{"formula": "TiRuRhZn", "sg": "P4mm, #99", "xc": "DFT-r2SCAN", "field gradient Vzz (Ti) [×10²¹ V/m²]": 1.03, "field gradient's asymmetry (Ti)": 0.00, "quadrupole coupling size (Ti) [MHz]": 6.13, "highest NQR line (Ti) [MHz]": 1.31, "field gradient Vzz (Rh) [×10²¹ V/m²]": -4.88, "field gradient's asymmetry (Rh)": 0.00}
{"formula": "CeSc2WO8", "sg": "Cmmm, #65", "xc": "DFT-r2SCAN", "field gradient Vzz (W) [×10²¹ V/m²]": -3.36, "field gradient's asymmetry (W)": 0.77}
{"formula": "CsUO2(SeO3)Cl", "sg": "P2_1/c, #14", "xc": "DFT-r2SCAN", "field gradient Vzz (Cs) [×10²¹ V/m²]": -4.15, "field gradient's asymmetry (Cs)": 0.50, "quadrupole coupling size (Cs) [MHz]": 0.344, "highest NQR line (Cs) [MHz]": 0.072, "field gradient Vzz (U) [×10²¹ V/m²]": 88.3, "field gradient's asymmetry (U)": 0.28}
{"formula": "Mn2HfTiO6", "sg": "R3, #146", "xc": "r²SCAN+U", "field gradient Vzz (Hf) [×10²¹ V/m²]": 6.78, "field gradient's asymmetry (Hf)": 0.00, "quadrupole coupling size (Hf) [MHz]": 552, "highest NQR line (Hf) [MHz]": 118, "field gradient Vzz (Ti) [×10²¹ V/m²]": 1.28, "field gradient's asymmetry (Ti)": 0.00}